Computed values

* orthorhombic Pd2Nb (space group #69): DFT (LDA) density of states within about 0.4 eV of the Fermi level 0.694 states/eV per atom
* monoclinic Nb2Ba2O7 (space group #12), mobile electrons: r2SCAN with spin–orbit coupling highest power factor over relaxation time (300 K) 9.5 ×10¹⁰ W/(m K² s), highest power factor over relaxation time (600 K) 17 ×10¹⁰ W/(m K² s), highest power factor over relaxation time (900 K) 23 ×10¹⁰ W/(m K² s)
* rhombohedral PtBa2Si (space group #160): r2SCAN+rVV10 nearest neighbours (Pt–Si) 2.50 Å, nearest neighbours (Ba–Pt) 3.31 Å, nearest neighbours (Ba–Si) 3.31 Å
* hexagonal SnV4GeC2 (space group #187): DFT-r2SCAN permittivity at 633 nm (ε1) 2.4, permittivity at 633 nm (ε2) 18
* orthorhombic BAl4NAs4 (space group #44): DFT-r2SCAN volume 19 Å³/atom
* tetragonal SnScAg2 (space group #123): PET-OMat-S (machine-learned potential) shear modulus (Hill average) 25.94 GPa, Young's modulus (Hill average) 69.70 GPa, elastic constant C11 99.88 GPa, elastic constant C12 74.49 GPa, elastic constant C13 61.55 GPa, elastic constant C33 82.33 GPa
* monoclinic Al2Ga4Sr3 (space group #12): DFT-r2SCAN resistivity times mean free path along worst axis 53.6 ×10⁻¹⁶ Ω m²
* rhombohedral BaC2O2N2 (space group #167): DFT-r2SCAN (remark: without LO-TO splitting) highest zone-center phonon frequency 1556 cm-1
* orthorhombic Ni2Ge (space group #62), isolated V impurity: DFT-r2SCAN (remark: it replaces Ni; with a chemical potential of -0.19 eV for the replaced atom) heat of solution from its element -0.03 eV
* rhombohedral SnPb2Mg2S5 (space group #160), uniaxial strain ∥ [0001]: +1.2%: HISS volume 23 Å³/atom
* LaMn4Ga8 (space group I4/mmm): DFT-r2SCAN field gradient Vzz (La) 8.24 ×10²¹ V/m², field gradient's asymmetry (La) 0.05, quadrupole coupling size (La) 41.1 MHz, highest NQR line (La) 8.80 MHz, field gradient Vzz (Mn) -4.31 ×10²¹ V/m², field gradient's asymmetry (Mn) 0.31
* monoclinic In4Au2La3 (space group #12): DFT-r2SCAN reflectance (450 nm) 52 %, reflectance (550 nm) 55 %, reflectance (633 nm) 56 %, reflectance (650 nm) 55 %
* rhombohedral LaOF (space group #166): DFT-r2SCAN vibrational free energy (50 K) 47 meV/atom, vibrational free energy (100 K) 45 meV/atom, vibrational free energy (200 K) 33 meV/atom, vibrational free energy (298 K) 11 meV/atom, vibrational free energy (600 K) -94 meV/atom, vibrational free energy (1000 K) -292 meV/atom
* rhombohedral Sc8CTe3S3 (space group #166): DFT-r2SCAN highest NQR line (S) 1.29 MHz
* triclinic C20H18N4O15P2V4 (space group #2): r2SCAN+rVV10 energy above hull 179 meV/atom, cohesive energy 5.38 eV/atom, density 2.10 g/cm³
* LaBiOSe2 (space group P4/nmm): r2SCAN+rVV10 calculated band gap 0.9 eV
* monoclinic Ga2CuAgTeS3 (space group #8): WC (remark: doubtful: it includes the strain energy of another functional's geometry) formation energy -0.4 eV/atom
* InAs0.3125P0.6875/In0.6875Ga0.3125As0.6875P0.3125 on GaAs0.5Sb0.5(001): HSE06 with spin–orbit coupling electron barrier from the first layer into the second -0.110 eV, hole barrier from the first layer into the second -0.117 eV, calculated first layer's gap 1.021 eV, calculated second layer's gap 0.794 eV
* monoclinic C13H10NO2P (space group #5): r2SCAN+rVV10 calculated least direct gap 3.63 eV
* amorphous Y2O3, interstitial O, mean over sites: DFT-HSE06 (remark: this method failed its lab check; a learned potential made the glass; only 3 of 6 sites gave a value) effective correlation energy U (charge 0) 1.20 eV
* orthorhombic Zn4MgS4Se (space group #44): PET-OMat-S (machine-learned potential) lowest optical phonon at the zone centre (negative if imaginary) 55.96 cm⁻¹, mean lattice thermal conductivity at 300 K 10.99 W/(m K), mean lattice thermal conductivity at 300 K with a single isotope of each element 11.34 W/(m K)
* cubic LaSe (100) on a monoclinic Bi2Se3O10 (110) substrate: r2SCAN+rVV10 shortest distance across 2.25 Å, interface dipole -1.58 eV
* tetragonal Ba8P5H (space group #82): r2SCAN+rVV10 shifted to the HSE06 gap calculated onset above band gap 0.04 eV, onset of direct absorption at 10 per μm 2.17 eV, direct absorption at 589 nm 6.6 per μm, efficiency of an ideal solar cell 0.5 μm thick by direct absorption 23.2 %
* monoclinic HfI4 (space group #15), Cu_i center: r2SCAN+rVV10 with HSE06 band edges unpaired electrons (charge +1) 0.00, unpaired electrons (charge 0) 1, unpaired electrons (charge -1) 0.00